First-principles data

When Mg3NbPd4 (space group #123) is calculated with r²SCAN, the L* (CIELAB colour) is 82, the CIELAB a* is -4, the yellowness (b*) is 6 and the CIELAB chroma C* is 7. We ran r²SCAN on Sc2Ir4GaAl (space group P4/mmm) and found that its L* (CIELAB colour) is 81, its yellowness (b*) is 22 and its CIELAB chroma C* is 24. We ran r²SCAN on Sc2NiIrAl4 (space group #38) and found that its L* (CIELAB colour) is 77, its CIELAB a* is 1, its yellowness (b*) is 4 and its CIELAB chroma C* is 4. When BaAgBi (space group #187) is calculated with r2SCAN+rVV10, the L* (CIELAB colour) is 75, the CIELAB a* is 0.00, the yellowness (b*) is 12 and the CIELAB chroma C* is 12.